Calculated properties

Within PBE, a silicon-on-arsenic substitution (Si_As) in As2NaSn2 in R-3m (on 1 of 14 sublattice sites) is found to have a density of states within about 0.4 eV of the Fermi energy of 0.305 states/eV per atom.

AsF6Li in R-3 was studied in PBEsol, where its calculated minimum direct energy gap equals 5.304 eV.

cubic O6Pb2ScTa was studied in r²SCAN, where its net spin moment equals 0.00 μ_B/atom.

RhPdSb2 in P21/m was studied in BEEF-vdW, where its volumetric mass density equals 9.18 g/cm^3 and its N(EF) equals 0.50 per eV per atom.

Within HSE06, on r2SCAN+rVV10's cells, K2NaS3 in Amm2 is found to have a rate of change of the HSE06 band gap with pressure of -23.6 meV per GPa.

The (0001) surface of CsNi4S4 in R-3m (non-spin-polarized) was studied in PBE, where its work function Φ equals 1.08 eV.

NaLi3O2 in Pn-3m was studied in PBEsol, where its volumetric mass density equals 2.108 g/cm^3, its average nearest-neighbor distance ⟨dNN⟩ equals 2.132 angstrom, its lattice constant a equals 4.925 angstrom, its average bond length from Li to its 4 closest atoms equals 2.132 angstrom and its average bond length from Na to its 4 closest atoms equals 2.132 angstrom.

AlBP2 in P-4m2 (-2.25% biaxial strain parallel to (110), zero out-of-plane strain) was studied in LDA, where its strain-induced change in total energy equals 14.61 meV atom⁻¹ and its mean in-plane stress σ∥ (positive = tensile) equals -7.087 GPa.

Pd3Ga2Al3Si in Imm2 was studied in r²SCAN, where its net spin moment equals 0.00 μ_B/atom.

Within r2SCAN with spin-orbit coupling in second variation, CrF4Rb in P4/mbm is found to have an orbital moment mL of the most magnetic atom calculated with r²SCAN of -0.029 μ_B.

Within HSE06, Be4P2Te in P3m1 is found to have a cell volume per atom of 15.6 Å3/atom.

Within PBEsol+DMFT at 600 K with a fixed double counting, paramagnetic, Co4InSe4 in Cmmm (double counting: fixed, kelvin: 600) is found to have a paramagnetic DMFT band gap of 0.0 eV, a mass enhancement m*/m from DFT+DMFT of 2.2, a Sommerfeld constant per formula unit calculated within DMFT of 87.4 mJ/(mol K²), a largest long-lived local moment along one axis in paramagnetic DMFT of 1.0 μ_B and a maximum instantaneous local moment along a single axis (DMFT) of 1.71 μ_B.

Within r²SCAN, Au2Cl5Cs2I in Pmm2 is found to have a volumetric mass density of 4.87 g/cm^3, a formation energy ΔEcp relative to the most competing phases of 5 meV atom⁻¹ and an atomisation energy per atom of 2.79 eV atom⁻¹.

Cr2La3N6 in I4/mmm was studied in r²SCAN, where its calculated band gap equals 0.00 eV.

CoIrOs4Re2 in Amm2 was studied in r²SCAN, where its shear modulus equals 237.7 GPa and its Young modulus equals 596 GPa.

Within PBE, CeCoAl in Cmcm is found to have a ΔHf of -0.37 eV atom⁻¹.

Within r²SCAN, B2 PdCu in Pm-3m (+2.4% biaxial strain in the (001) plane) is found to have an average vF of 4.085 10⁵ m/s, an isotropically averaged Drude plasma energy of 5.809 eV, an intraband plasma energy for polarisation parallel to the basal plane of 5.672 eV, an ωp ∥ c of 6.075 eV, a direction-averaged ρλ of 10.51 10⁻¹⁶ Ω m² and a (ρλ)_ab of 10.84 10⁻¹⁶ Ω m².

Cd3S4Zn in P-43m was studied in PBEsol, where its cell volume per atom equals 23.3 Å3/atom.

Cr3O(SeO3)2F5 in P1 was studied in r2SCAN+rVV10, where its ΔHf equals -1.94 eV atom⁻¹.

WCu2Pt in P4/mmm was studied in PBEsol, where its average nearest-neighbor distance ⟨dNN⟩ equals 2.657 angstrom, its lattice constant a equals 3.758 angstrom, its unit-cell parameter c equals 3.837 angstrom and its avg. NN distance at the Cu site (12 neighbors) equals 2.676 angstrom.

CuIr in P-6m2 was studied in r²SCAN, where its direction-averaged ρλ equals 6.509 10⁻¹⁶ Ω m², its (ρλ)_ab equals 5.889 10⁻¹⁶ Ω m², its ρ × λ parallel to the c axis equals 8.247 10⁻¹⁶ Ω m², its Poisson's ratio νH in the Hill approximation equals 0.342, its speed of sound (longitudinal, polycrystalline) equals 4.850 km/s and its polycrystalline transverse sound velocity equals 2.375 km/s.

As measured, unstrained CaO (NaCl type, Fm-3m) has a band gap of 7.0 eV (approximate value). rock-salt CaO in Fm-3m (+1.5% uniaxial strain along [001]) was studied in HSE06@PBE, where its calculated band gap equals 5.59 eV.

As3Cd4Rb in P4/mmm was studied in r2SCAN+rVV10, where its volumetric mass density equals 5.96 g/cm^3 and its atomisation energy per atom equals 2.24 eV atom⁻¹.

In experiments on CuAlTe2 (I-42d), the band gap is 2.06 eV. CuAlTe2 in I-42d was studied in LDA, where its calculated band gap equals 1.17 eV.